DFT results

Compound  Symmetry  System  Method  Remark  Result
Sr$_{3}$P$_{6}$O$_{6}$N$_{8}$  P$\bar{3}$  N-site S, 6g site at (0.03, 0.33, 0.39)  r2SCAN with HSE06 band edges  further charges may be stable  E(1+/1−) - E$_{VBM}$ 3.68 eV; E$_{CBM}$ - E(1+/1−) 2.33 eV; E(1−/2−) - E$_{VBM}$ 4.01 eV; E$_{CBM}$ - E(1−/2−) 2.00 eV; E(2−/3−) - E$_{VBM}$ 5.06 eV; E$_{CBM}$ - E(2−/3−) 0.95 eV
CePd6Bi  P4/mmm  -  r²SCAN  -  density of states at the Fermi level 0.48 per eV per atom
Na$_{2}$Ga$_{2}$OSe$_{3}$  C2  -1% [010] uniaxial strain  GLLB-SC  -  computed band gap E$_{g}$ 3.50 eV
TiSi2O6  C2/c  Ti on Si's site  r2SCAN with HSE06 band edges  -  number of singly occupied orbitals in the +3 charge state 1; number of singly occupied orbitals in the +2 charge state 0.00; number of singly occupied orbitals in the +1 charge state 1; number of singly occupied orbitals in the 0 charge state 0.00